SnNiSb (Pmn2₁) | r2SCAN, harmonic | high-to-low edge ratio of the lowest-lying vibrational band gap at the r2SCAN level (1 if no gap opens) 1.19 | r2SCAN zero-point vibrational energy 26.2 meV/atom | phonon entropy at 298 K calculated with r2SCAN 113.1 J/(mol K)
foordite (tin niobate) (SnNb2O6), element: Sn | r2SCAN, harmonic | high-to-low edge ratio of the lowest-lying vibrational band gap at the r2SCAN level (1 if no gap opens) 1 | r2SCAN zero-point vibrational energy 64.4 meV/atom | phonon entropy at 298 K calculated with r2SCAN 186.3 J/(mol K) | mean vibration frequency of tin atoms with the r²SCAN meta-GGA 114 cm⁻¹ | tin mean force constant ⟨F⟩ calculated with r2SCAN 133 N/m | one-dimensional root-mean-square displacement of tin at 0 K from r2SCAN 0.0404 angstrom
lithium barium phosphate (LiBaPO4) (P6₃) | r2SCAN, harmonic | high-to-low edge ratio of the lowest-lying vibrational band gap at the r2SCAN level (1 if no gap opens) 1.39 | r2SCAN zero-point vibrational energy 82.2 meV/atom | phonon entropy at 298 K calculated with r2SCAN 140.7 J/(mol K)
Al₂₈MgO₄₂ (P3) | r2SCAN, harmonic | high-to-low edge ratio of the lowest-lying vibrational band gap at the r2SCAN level (1 if no gap opens) 1 | r2SCAN zero-point vibrational energy 91.4 meV/atom | phonon entropy at 298 K calculated with r2SCAN 767 J/(mol K)
GaRhLi₂ (F4̄3m) | r2SCAN, harmonic | high-to-low edge ratio of the lowest-lying vibrational band gap at the r2SCAN level (1 if no gap opens) 1.12 | r2SCAN zero-point vibrational energy 47.3 meV/atom | phonon entropy at 298 K calculated with r2SCAN 104.0 J/(mol K)
Zr2As3Se (P4mm) | r2SCAN, harmonic | high-to-low edge ratio of the lowest-lying vibrational band gap at the r2SCAN level (1 if no gap opens) 1 | r2SCAN zero-point vibrational energy 30.3 meV/atom | phonon entropy at 298 K calculated with r2SCAN 195.6 J/(mol K)
AlBeHgCuTe₄ (I4̄) | r2SCAN, harmonic | high-to-low edge ratio of the lowest-lying vibrational band gap at the r2SCAN level (1 if no gap opens) 1.07 | r2SCAN zero-point vibrational energy 30.2 meV/atom | phonon entropy at 298 K calculated with r2SCAN 308.0 J/(mol K)
Hg2BeTe3 (Cmc21) | r2SCAN+rVV10, harmonic | high-to-low edge ratio of the lowest-lying vibrational band gap at the r2SCAN level (1 if no gap opens) 2.67 | r2SCAN zero-point vibrational energy 27.1 meV/atom | phonon entropy at 298 K calculated with r2SCAN 267.0 J/(mol K)